Y4HfN5 in I4, tetragonal by r2SCAN (remark: the crystal is unstable) => driving force (−ΔE) for reaction with solid copper 0.09 eV per Cu atom